Calculated properties

formula; space group; case; theory; remark; result
Mg30CrSnO32; P4/mmm; -; HSE06; -; theoretical band gap including spin-orbit coupling 2.72 eV
Rh2Sn3S3; R-3, #148; -; r2SCAN; -; "mass density 6.55 g/cm³; decomposition energy ΔEd (compound minus competing phases) -59 meV per atom; E_coh 4.33 eV per atom"
BaSrCuGeSi2; Fmmm; -; r2SCAN; -; "Ba 5d PDOS at EF (states/eV/Ba atom) 0.16; Sr 4d PDOS at EF (states/eV/Sr atom) 0.17; Cu 3d PDOS at EF (states/eV/Cu atom) 0.042; Ge 4s PDOS at EF (states/eV/Ge atom) 0.005; Ge 4p PDOS at EF (states/eV/Ge atom) 0.13; Si 3p PDOS at EF (states/eV/Si atom) 0.16"
EuBr2; P4/n, #85; T = 300 K; r2SCAN+rVV10; -; "median mean free path of heat carriers 9.1 nm; median group velocity vg of the heat carriers 1.4 km s⁻¹; τ_median of heat-conducting phonons 5.8 ps"
Ag2HgGeSe2S2; Pc, #7; -; r2SCAN; -; "modulus of rigidity (G) 14 GPa; elastic modulus (E) 38 GPa"
Hg2SeS; P-4m2; (001) surface; LDA; -; surface energy σ 0.3 J m-2
Ti2Au3; Cmcm, #63; -; PET-OMat-S (machine-learned potential); -; lowest zone-centre optic mode frequency (negative when imaginary) 53.87 cm^-1
Fe4CoIr5; Pmmm, #47; -; r2SCAN; -; "11 component of the elastic stiffness tensor in Voigt notation 417 GPa; 12 component of the elastic stiffness tensor in Voigt notation 228 GPa; 13 component of the elastic stiffness tensor in Voigt notation 92.6 GPa; 22 component of the elastic stiffness tensor in Voigt notation 331 GPa; 23 component of the elastic stiffness tensor in Voigt notation 235 GPa; 33 component of the elastic stiffness tensor in Voigt notation 424 GPa"
ZnTi0.125Ge0.875O3; R-3, #148; substitutionally disordered alloy; HSE06; -; "theoretical band gap including spin-orbit coupling 4.58 eV; theoretical minimum direct band gap 4.84 eV; theoretical band gap bowing parameter -0.44 eV"
VIr on diamond(110); -; -; r2SCAN; -; interface energy per unit area 3.96 J m-2
Cu2ZnSiSe4; I-4, #82; -; r2SCAN; -; "max. EO coefficient rij 2.71 pm/V; (n³r)_max 65.5 pm/V; largest electro-optic n³r normalised to the permittivity along the field 6.26 pm/V"
CsTlCo2Cl8; P-1, #2; -; r2SCAN+U+rVV10 shifted to the HSE06 gap; -; "long-wavelength limit of the optical refractive index n∞ 1.94; ε_inf 3.76; index of refraction n for 589 nm light 2.19; long-wavelength birefringence 0.024; birefringence at 589 nm 0.428; direct-transition absorption onset at α = 1 × 10⁴ cm⁻¹ 2.03 eV"
SrCr2O4; Pmmn; -; r2SCAN+U; "In frozen waves, with the same functional and other k-points, the mode nearest to the one at 294 cm⁻¹ lies at 282, so that frequency is doubtful; In frozen waves, with the same functional and other k-points, the mode nearest to the one at 295 cm⁻¹ lies at 282, so that frequency is doubtful"; "percent change in lattice parameter a per 1% change in volume 0.36; percentage b-axis strain at 1% volumetric strain 0.34; percent c-axis strain at 1% volumetric strain 0.30"
Tl3OBr; P63/mmc, #194; -; r2SCAN+rVV10; -; "energy above the hull (EAH) 10 meV per atom; E_coh 3.06 eV per atom; mass density 8.88 g/cm³; formation energy E_f calculated with spin–orbit coupling (SOC) -0.698 eV per atom"
Ti2FePd; P4/mmm, #123; -; r2SCAN; -; "TN 786 K; magnetic ordering temperature in the mean-field approximation 1070 K; paramagnetic Curie–Weiss temperature 937 K; total magnon bandwidth W_mag 392 meV"
LaAu2ZnGa2; P-3m1, #164; -; r2SCAN; -; "La 5d PDOS at EF (states/eV/La atom) 1.06; La 4f PDOS at EF (states/eV/La atom) 0.090; Au 5d PDOS at EF (states/eV/Au atom) 0.11; Zn 3d PDOS at EF (states/eV/Zn atom) 0.009; Ga 4s PDOS at EF (states/eV/Ga atom) 0.029; Ga 4p PDOS at EF (states/eV/Ga atom) 0.46"
TiNi2Cu; P4/mmm, #123; -; r2SCAN; -; mean atomic volume 12 Å3/atom
Sr2CaAg9; R-3m, #166; -; r2SCAN; -; "lightness (L*) 91; redness (a*) 0.00; color parameter b* 6; chroma (C*ab) 6"
Cu6AuSn; P-6m2, #187; -; r2SCAN; -; "Cu 3d orbital occupancy per atom 9.8; occupied Cu 3d band centre relative to EF -3.12 eV; Au 5d orbital occupancy per atom 9.7; occupied Au 5d band centre relative to EF -5.06 eV; Sn 5s orbital occupancy per atom 1.5; occupied Sn 5s band centre relative to EF -8.21 eV"
zinc-blende GaBi; F-43m, #216; -; r2SCAN+rVV10, with independent particles; -; "365 nm k value of the film 2.92; optical constant n of the film at a wavelength of 365 nm 3.95"
Ba6PtRu2O12Cl2; P-3m1, #164; -; r2SCAN; -; "O 2p orbital occupancy per atom 5.0; VBM-referenced center of mass of the occupied O 2p partial DOS -2.95 eV; Cl 3p orbital occupancy per atom 5.8; VBM-referenced center of mass of the occupied Cl 3p partial DOS -3.32 eV"
ScCr2S4; Imma, #74; -; HSE06; -; theoretical single-spin-channel band gap 2.30 eV
Y3Rh2Pd; P4/mmm, #123; -; r2SCAN; -; g(EF) 0.55 per eV per atom
Fm-3m Pt(110) on Cmc21 Bi2SiO5(110); -; -; r2SCAN+rVV10; -; "minimum interfacial distance 2.12 Å; interfacial dipole shift 1.53 eV"
CaAlPO; Pmc21, #26; -; r2SCAN shifted to the HSE06 gap; -; "long-wavelength limit of the optical refractive index n∞ 2.23; ε_inf 4.98; index of refraction n for 589 nm light 2.36; long-wavelength birefringence 0.122; birefringence at 589 nm 0.158; Abbe value 13"
CrB-type YGe; Cmcm; at 600 K; r2SCAN; -; "frequency below which phonons contribute 50% of κL 107 cm^-1; frequency below which phonons contribute 90% of κL 157 cm^-1"
AgPdSe3; C2/m; -; r2SCAN; -; "main component Vzz of the EFG tensor at Ag 5.83 ×10²¹ V/m²; electric field gradient asymmetry η at the silver nucleus 0.07"
Mg2Ag3Zn; Cmmm, #65; -; r2SCAN; -; "absorption cross section per unit volume of a small sphere in water from 400 to 700 nm 15 μm²/μm³; absorption cross section per unit volume of a small sphere in water from 700 to 1350 nm 2.0 μm²/μm³"
K2Sn2Se3; P213, #198; (201) surface plane; r2SCAN+rVV10; -; surface energy σ 0.3 J m-2
angelellite (Fe4O3(AsO4)2); -; (10-2) surface plane, terminated by O over O; r2SCAN+U; -; surface energy σ 0.7 J m-2
BeTe(110) [F-43m]/CdSnP2(110) [I-42d] heterointerface, fit 4; -; -; HSE06; this method missed its lab check; "valence band step from CdSnP2 to BeTe -0.02 eV; conduction band step from CdSnP2 to BeTe 1.16 eV"
CoRuRh2; P4/mmm, #123; -; r2SCAN; -; "magnetic polarization J 0.58 T; spin polarization ratio at the Fermi level -34 %"